BaFeZnP2 (P4/nmm) by r2SCAN -> conventional cell volume 202.5 Å³, number of formula units Z 2
NaSe (P63/mmc) by HSE06 -> unit cell volume (8 atoms) 205.2 Å³
Mn3Cr2O8 (R-3m) by r2SCAN -> cell volume (hexagonal axes) 427.4 Å³, number of formula units Z 3
Fe4Zr2Ge5 (Ibam) by PBE -> unit cell volume 659.1 Å³, number of formula units Z 4
CO2 (carbon dioxide) (C222_1) by LDA -> unit-cell volume (Z = 8) 183.0 Å³, volume per atom 7.624 Å³
RuPd2Al3 (P4/mmm) by PBEsol -> cell volume V (Z = 1) 82.28 Å³, volume per atom 13.71 Å³
HfP2Se7 (Fdd2) by r²SCAN+rVV10 -> unit-cell volume (Z = 8) 2420 Å³, volume per atom 30.25 Å³
In2Al5As5Sb2 (R3m) by PBEsol -> unit-cell volume (hexagonal axes, Z = 3) 1088 Å³
TaGeSi (I4mm) by PBE -> unit cell volume (6 atoms) 93.62 Å³
MgCo6Ga6 (P6/mmm) by MACE-MPA-0 (machine-learned potential) -> volume of the conventional unit cell (Z = 1) 171.7 Å³
Zr3Ti3P2S4 (P3m1) by r2SCAN -> volume of the conventional unit cell 201.2 Å³, number of atoms in the cell 12, volume per atom 16.77 Å³
C10H12N2O6S2 (P2_1/c) by r²SCAN+rVV10 -> volume of the unit cell 578.6 Å³, number of formula units Z 2
MnFe3N4 (Pmm2) by r2SCAN -> conventional cell volume 74.86 Å³, number of formula units Z 1
AuMgBi (P3m1) by HSE06 -> volume of the conventional unit cell (3 atoms) 71.94 Å³
BaMn4SiSb2 (P4/mmm) by r2SCAN -> conventional cell volume (Z = 1) 188.9 Å³
Co (cobalt) (R-3m) by EAM (force field) -> cell volume V (hexagonal axes) 100.3 Å³, number of atoms in the cell 9